First-principles data

r2SCAN predicts that ZrCoGa2 in Cmcm has an energy above the convex hull of 0.0 meV per atom, an E_coh of 4.54 eV per atom, a Fermi-level density of states of 0.42 per eV per atom, a bare Sommerfeld coefficient of 3.96 mJ/(mol K²) and a calculated density of 7.92 g cm⁻³.
r2SCAN predicts that the Mn-Ga compound Mn₂Ga in I4/mmm has an energy above the convex hull of 51 meV per atom, an E_coh of 3.24 eV per atom, a Fermi-level density of states of 0.82 per eV per atom, a bare Sommerfeld coefficient of 5.79 mJ/(mol K²) and a calculated density of 6.85 g cm⁻³. Experimentally, Mn2Ga (tetragonal DO22, I4/mmm) has a Sommerfeld coefficient of 15.99 mJ/(mol K²) (polycrystal, fit below 5 K; sample contains unknown impurity, low-temperature specific heat).
r2SCAN predicts that the Sr-Rh-Au-Al compound Sr₂RhAuAl₄ in Amm2 has an energy above the convex hull of 30 meV per atom, an E_coh of 3.99 eV per atom, a Fermi-level density of states of 0.43 per eV per atom, a bare Sommerfeld coefficient of 8.16 mJ/(mol K²), a calculated density of 5.34 g cm⁻³ and a spin-orbit-corrected formation energy per atom of -0.654 eV per atom.
r2SCAN gives the Ta-Mo compound Ta₃Mo₅ in P2/m an energy above the convex hull of 14 meV per atom, an E_coh of 6.68 eV per atom, a Fermi-level density of states of 0.49 per eV per atom, a bare Sommerfeld coefficient of 9.20 mJ/(mol K²), a calculated density of 12.94 g cm⁻³ and a spin-orbit-corrected formation energy per atom of -0.185 eV per atom.
r2SCAN gives nickel zinc antimonide (Ni₁₅Zn₄Sb) in P4/mmm an energy above the convex hull of 23 meV per atom, an E_coh of 4.02 eV per atom, a Fermi-level density of states of 0.59 per eV per atom, a bare Sommerfeld coefficient of 27.6 mJ/(mol K²), a calculated density of 9.26 g cm⁻³ and a spin-orbit-corrected formation energy per atom of -0.104 eV per atom.
r2SCAN predicts that Zr7Co3 in P63mc has an energy above the convex hull of 29 meV per atom, an E_coh of 5.56 eV per atom, a Fermi-level density of states of 0.87 per eV per atom, a bare Sommerfeld coefficient of 20.5 mJ/(mol K²) and a calculated density of 7.05 g cm⁻³.
r2SCAN+rVV10 predicts that calcium antimonide (Ca₅Sb₄) in Cmce has an energy above the convex hull of 0.0 meV per atom, an E_coh of 3.66 eV per atom, a Fermi-level density of states of 0.05 per eV per atom, a bare Sommerfeld coefficient of 1.17 mJ/(mol K²), a calculated density of 4.19 g cm⁻³ and a spin-orbit-corrected formation energy per atom of -1.191 eV per atom.
r2SCAN gives the Ta-Co-Pd compound TaCoPd in C2/m an energy above the convex hull of 28 meV per atom, an E_coh of 5.87 eV per atom, a Fermi-level density of states of 0.31 per eV per atom, a bare Sommerfeld coefficient of 2.19 mJ/(mol K²), a calculated density of 13.19 g cm⁻³ and a spin-orbit-corrected formation energy per atom of -0.281 eV per atom.
r2SCAN predicts that Sc₄PTeSe₂ in P2/m has an energy above the convex hull of 60 meV per atom, an E_coh of 5.03 eV per atom, a Fermi-level density of states of 0.49 per eV per atom, a bare Sommerfeld coefficient of 9.20 mJ/(mol K²), a calculated density of 4.84 g cm⁻³ and a spin-orbit-corrected formation energy per atom of -1.672 eV per atom.
r2SCAN gives the Hf-Cr-Mn compound Hf₂Cr₃Mn in C2/m an energy above the convex hull of 61 meV per atom, an E_coh of 4.39 eV per atom, a Fermi-level density of states of 0.68 per eV per atom, a bare Sommerfeld coefficient of 9.66 mJ/(mol K²), a calculated density of 9.85 g cm⁻³ and a spin-orbit-corrected formation energy per atom of 0.010 eV per atom.
r2SCAN predicts that the Y-Zn-Ga compound Y₃Zn₈Ga₃ in Immm has an energy above the convex hull of 54 meV per atom, an E_coh of 2.77 eV per atom, a Fermi-level density of states of 0.35 per eV per atom, a bare Sommerfeld coefficient of 11.5 mJ/(mol K²) and a calculated density of 6.67 g cm⁻³.
r2SCAN gives Zr6MoIn5 in P2/m an energy above the convex hull of 46 meV per atom, an E_coh of 4.65 eV per atom, a Fermi-level density of states of 0.70 per eV per atom, a bare Sommerfeld coefficient of 19.9 mJ/(mol K²) and a calculated density of 7.88 g cm⁻³.
r2SCAN predicts that ZrCu3Zn9 in C2/m has an energy above the convex hull of 0.0 meV per atom, an E_coh of 2.55 eV per atom, a Fermi-level density of states of 0.29 per eV per atom, a bare Sommerfeld coefficient of 9.0 mJ/(mol K²) and a calculated density of 8.00 g cm⁻³.
r2SCAN predicts that neodymium nickel phosphide (Nd₂Ni₁₂P₇) in P6̄ has an energy above the convex hull of 24 meV per atom, a Fermi-level density of states of 0.45 per eV per atom, a bare Sommerfeld coefficient of 22.1 mJ/(mol K²) and a calculated density of 7.61 g cm⁻³.
r2SCAN predicts that the Ca-Cu-Zn compound CaCuZn in Pnma has an energy above the convex hull of 10 meV per atom, an E_coh of 2.69 eV per atom, a Fermi-level density of states of 0.54 per eV per atom, a bare Sommerfeld coefficient of 3.78 mJ/(mol K²) and a calculated density of 4.83 g cm⁻³.
r2SCAN gives Sc5CoAg2 in Pbam an energy above the convex hull of 47 meV per atom, an E_coh of 4.01 eV per atom, a Fermi-level density of states of 0.80 per eV per atom, a bare Sommerfeld coefficient of 15.12 mJ/(mol K²) and a calculated density of 5.18 g cm⁻³.
r2SCAN predicts that FeGaAl in Pmmm has an energy above the convex hull of 12 meV per atom, an E_coh of 3.87 eV per atom, a Fermi-level density of states of 0.09 per eV per atom, a bare Sommerfeld coefficient of 0.60 mJ/(mol K²) and a calculated density of 5.46 g cm⁻³.
r2SCAN predicts that Hf₂FeCoIr₂Ga₂ in P4̄m2 has an energy above the convex hull of 128 meV per atom, an E_coh of 5.87 eV per atom, a Fermi-level density of states of 0.30 per eV per atom, a bare Sommerfeld coefficient of 5.60 mJ/(mol K²), a calculated density of 13.94 g cm⁻³ and a spin-orbit-corrected formation energy per atom of -0.620 eV per atom.
r2SCAN+rVV10 gives the Ba-Sr-Au compound BaSrAu in C2/m an energy above the convex hull of 26 meV per atom, an E_coh of 3.18 eV per atom, a Fermi-level density of states of 0.80 per eV per atom, a bare Sommerfeld coefficient of 5.67 mJ/(mol K²), a calculated density of 6.19 g cm⁻³ and a spin-orbit-corrected formation energy per atom of -0.518 eV per atom.
r2SCAN gives Mn2As in P4/nmm an energy above the convex hull of 0.0 meV per atom, an E_coh of 3.47 eV per atom, a Fermi-level density of states of 0.42 per eV per atom, a bare Sommerfeld coefficient of 2.97 mJ/(mol K²) and a calculated density of 6.52 g cm⁻³.
r2SCAN gives the Mg-Zr-Co-In compound MgZr₄Co₂In₄ in P2/m an energy above the convex hull of 39 meV per atom, an E_coh of 4.30 eV per atom, a Fermi-level density of states of 0.52 per eV per atom, a bare Sommerfeld coefficient of 13.5 mJ/(mol K²) and a calculated density of 7.17 g cm⁻³.
r2SCAN predicts that ordered Ti₂Ge₀.₅Si₀.₅ in P4/mcc has an energy above the convex hull of 44 meV per atom, an E_coh of 5.21 eV per atom, a Fermi-level density of states of 0.43 per eV per atom, a bare Sommerfeld coefficient of 3.06 mJ/(mol K²) and a calculated density of 5.12 g cm⁻³.
r2SCAN gives CuMg2IrO6 in P21/c an energy above the convex hull of 47 meV per atom, an E_coh of 4.76 eV per atom, a Fermi-level density of states of 0.05 per eV per atom, a bare Sommerfeld coefficient of 1.3 mJ/(mol K²), a calculated density of 6.44 g cm⁻³ and a spin-orbit-corrected formation energy per atom of -1.616 eV per atom.
r2SCAN+rVV10 gives MgSn2Bi in P21/m an energy above the convex hull of 110 meV per atom, an E_coh of 2.84 eV per atom, a Fermi-level density of states of 0.34 per eV per atom, a bare Sommerfeld coefficient of 3.20 mJ/(mol K²), a calculated density of 7.20 g cm⁻³ and a spin-orbit-corrected formation energy per atom of -0.014 eV per atom.
r2SCAN+rVV10 predicts that NiS2 in R-3m has an energy above the convex hull of 122 meV per atom, an E_coh of 4.03 eV per atom, a Fermi-level density of states of 0.23 per eV per atom, a bare Sommerfeld coefficient of 1.65 mJ/(mol K²) and a calculated density of 4.05 g cm⁻³. When NiS2 (vaesite, Pa-3) is measured, the density is 4.45 g/cm³ (calculated from X-ray cell).
r2SCAN predicts that the Ta-Fe-Ga compound Ta₂Fe₃Ga in P6₃/mmc has an energy above the convex hull of 0.0 meV per atom, an E_coh of 5.67 eV per atom, a Fermi-level density of states of 0.69 per eV per atom, a bare Sommerfeld coefficient of 9.78 mJ/(mol K²), a calculated density of 12.14 g cm⁻³ and a spin-orbit-corrected formation energy per atom of -0.216 eV per atom.
r2SCAN+rVV10 predicts that tantalum nickel selenide (TaNiSe₂) in P2₁/c has an energy above the convex hull of 75 meV per atom, an E_coh of 5.32 eV per atom, a Fermi-level density of states of 0.26 per eV per atom, a bare Sommerfeld coefficient of 2.48 mJ/(mol K²), a calculated density of 8.56 g cm⁻³ and a spin-orbit-corrected formation energy per atom of -0.659 eV per atom.
r2SCAN gives LaY₂Ir₂PtZn₃ in Amm2 an energy above the convex hull of 19 meV per atom, an E_coh of 4.86 eV per atom, a Fermi-level density of states of 0.49 per eV per atom, a bare Sommerfeld coefficient of 10.44 mJ/(mol K²), a calculated density of 10.23 g cm⁻³ and a spin-orbit-corrected formation energy per atom of -0.781 eV per atom.
r2SCAN gives the Nb-Ru-Zn compound Nb₃Ru₄Zn in P4/mmm an energy above the convex hull of 13 meV per atom, an E_coh of 6.09 eV per atom, a Fermi-level density of states of 0.40 per eV per atom, a bare Sommerfeld coefficient of 7.60 mJ/(mol K²) and a calculated density of 10.27 g cm⁻³.
r2SCAN gives Pd3Cu3In2 in Pmmm an energy above the convex hull of 59 meV per atom, an E_coh of 3.91 eV per atom, a Fermi-level density of states of 0.27 per eV per atom, a bare Sommerfeld coefficient of 5.20 mJ/(mol K²) and a calculated density of 10.29 g cm⁻³.
r2SCAN+rVV10 gives ordered HgTe₀.₅Se₀.₂₅S₀.₂₅ in I4̄2m an energy above the convex hull of 37 meV per atom, an E_coh of 1.89 eV per atom, a Fermi-level density of states of 0.007 per eV per atom, a bare Sommerfeld coefficient of 0.034 mJ/(mol K²), a calculated density of 7.85 g cm⁻³ and a spin-orbit-corrected formation energy per atom of -0.182 eV per atom.
r2SCAN gives the Sr-Ga-Al compound Sr₃Ga₂Al₃ in P6₃/mmc an energy above the convex hull of 0.0 meV per atom, an E_coh of 3.16 eV per atom, a Fermi-level density of states of 0.38 per eV per atom, a bare Sommerfeld coefficient of 7.20 mJ/(mol K²) and a calculated density of 3.95 g cm⁻³.